Simulation summary

r2SCAN+D3(BJ) run on Tl2O2ClBr (Pmm2) (remark: doubtful) finished: hole effective mass (harmonic mean over directions) = 1.670 m_0
r²SCAN run on Rb2Zr(IO3)6 (R-3), at 600 K finished: phonon frequency below which 50% of the heat is carried = 33 cm^-1, phonon frequency below which 90% of the heat is carried = 312 cm^-1
r²SCAN run on La3MgZn4 (R-3m) finished: unscreened plasma energy of the conduction electrons = 3.13 eV, smallest principal Drude plasma energy ħω_p = 2.95 eV, energy of the lowest-lying plasmon = 11.99 eV, localized surface plasmon resonance quality factor −ε_1/ε_2 at 633 nm = 0.37, solar absorptance at zero transmittance = 36 %, daylight transmittance of a 10 nm film = 23 %
LDA run on MgZn5S2Te4 (P3m1), at 6 GPa finished: atomic volume = 22.7 Å³/atom
r²SCAN run on ScCo2Al10 (Cmcm) finished: V_zz at the Sc nucleus = 1.25 ×10²¹ V/m², Sc-site field-gradient asymmetry parameter = 0.58, Sc quadrupolar coupling magnitude = 6.67 MHz, highest-frequency Sc NQR line = 1.38 MHz, V_zz at the Co nucleus = 0.83 ×10²¹ V/m², Co-site field-gradient asymmetry parameter = 0.59
r2SCAN+rVV10 run on Pm-3m ThTe(100) on P2/c InNbO4(110) finished: shortest nearest-neighbour distance across the interface = 2.18 Å, interface dipole = 0.43 eV
HISS+SOC run on CaPtH4 (Immm), (100) surface, 9.6 Å film finished: calculated band gap = 2.55 eV
HSE06 + SOC run on Y3BiO6 (R-3), electrons (remark: The electrons are so heavy that they may hop rather than move in bands, which the calculation assumes) finished: Seebeck coefficient S at room temperature and doping concentration 1e+18 cm⁻³ = -718 uV/K, Seebeck coefficient S at room temperature and doping concentration 1e+19 cm⁻³ = -520 uV/K, Seebeck coefficient S at room temperature and doping concentration 1e+20 cm⁻³ = -322 uV/K, Seebeck coefficient S at room temperature and doping concentration 1e+21 cm⁻³ = -124 uV/K
r2SCAN+U run on Fe2RhBO6 (P2_12_12_1), (100)-oriented surface finished: surface semilocal IP = 6.46 eV, surface electron affinity at the semilocal level = 4.81 eV
r²SCAN run on Ca2RhAg (P4/mmm) finished: ⟨q_Bader⟩(Ca) = 1.29 e, ⟨q_Bader⟩(Rh) = -1.58 e, ⟨q_Bader⟩(Ag) = -0.99 e
TM run on LiCu2TaSeS3 (C2) (remark: doubtful: it includes the strain energy of another functional's geometry) finished: total energy with respect to the Cm-ordered phase = 0.546 meV/atom
r2SCAN+rVV10 run on CuAl2Se4 (I-42m) finished: D_calc = 4.48 g cm⁻³, formation energy ΔE_cp relative to the most competing phases = 40 meV/atom, cohesive energy = 3.94 eV per atom, total density of states (TDOS) at E_F = 0.56 per eV per atom
SOGGA run on Ca2GeSiN4 (I-4), substitutional gallium impurity at the silicon site, 1 in 4 (remark: doubtful: it includes the strain energy of another functional's geometry) finished: substitution energy E_sub = 3.88 eV
r²SCAN run on ScMnRu2 (P4/mmm) finished: Mn magnetic moment = 3.56 μB, Ru magnetic moment = -0.26 μB
HSE06+BSE run on HfSnO4 (C2/c), +1.5% biaxial strain in the (100) plane, other dimensions held finished: BSE refractive index at 589 nm = 2.214
r2SCAN+rVV10 run on InOCl (Pmmn), at 600 K finished: median group speed of heat-carrying modes in the direction of best heat conduction = 2.4 km/s, median relaxation time τ of the heat carriers in the direction of maximum thermal conductivity = 6.0 ps